{"compound": "hexagonal ordered TiIrGa0.5Al0.5", "space_group": "P-6m2", "method": "r2SCAN", "Ga NQCC (absolute value) [MHz]": 27.2, "highest nuclear quadrupole resonance frequency of gallium [MHz]": 13.6, "electric field gradient Vzz at Al [×10²¹ V/m²]": 2.36, "electric field gradient asymmetry η at the aluminum nucleus": 0.01, "Al NQCC (absolute value) [MHz]": 8.35, "highest nuclear quadrupole resonance frequency of aluminum [MHz]": 2.51}
{"compound": "TaV5S2", "space_group": "Immm", "method": "r2SCAN", "S NQCC (absolute value) [MHz]": 2.53, "highest nuclear quadrupole resonance frequency of sulfur [MHz]": 1.37}
{"compound": "orthorhombic Zr4MnBi", "space_group": "Pnma", "method": "r2SCAN", "Bi NQCC (absolute value) [MHz]": 98.8, "highest nuclear quadrupole resonance frequency of bismuth [MHz]": 16.2}
{"compound": "hexagonal CaCu2Zn3", "space_group": "P6/mmm", "method": "r2SCAN", "Cu NQCC (absolute value) [MHz]": 6.27, "highest nuclear quadrupole resonance frequency of copper [MHz]": 3.13, "electric field gradient Vzz at Zn [×10²¹ V/m²]": 5.14, "electric field gradient asymmetry η at the zinc nucleus": 0.47, "Zn NQCC (absolute value) [MHz]": 15.2, "highest nuclear quadrupole resonance frequency of zinc [MHz]": 4.38}
{"compound": "tetragonal Sc3CuZn2", "space_group": "P4/mmm", "method": "r2SCAN", "Zn NQCC (absolute value) [MHz]": 0.350, "highest nuclear quadrupole resonance frequency of zinc [MHz]": 0.105}
{"compound": "hexagonal ScHf2Zn6", "space_group": "P6/mmm", "method": "r2SCAN", "Hf NQCC (absolute value) [MHz]": 2356, "highest nuclear quadrupole resonance frequency of hafnium [MHz]": 505, "electric field gradient Vzz at Zn [×10²¹ V/m²]": 5.82, "electric field gradient asymmetry η at the zinc nucleus": 0.34, "Zn NQCC (absolute value) [MHz]": 17.2, "highest nuclear quadrupole resonance frequency of zinc [MHz]": 5.03}
{"compound": "hexagonal Y3Mg3CuZnGa", "space_group": "P-6", "method": "r2SCAN", "Zn NQCC (absolute value) [MHz]": 3.80, "highest nuclear quadrupole resonance frequency of zinc [MHz]": 1.14, "electric field gradient Vzz at Ga [×10²¹ V/m²]": -7.36, "electric field gradient asymmetry η at the gallium nucleus": 0.00, "Ga NQCC (absolute value) [MHz]": 30.4, "highest nuclear quadrupole resonance frequency of gallium [MHz]": 15.2}
{"compound": "orthorhombic Ba3BiN2", "space_group": "Cmcm", "method": "r²SCAN+rVV10", "N NQCC (absolute value) [MHz]": 1.93, "highest nuclear quadrupole resonance frequency of nitrogen [MHz]": 1.77}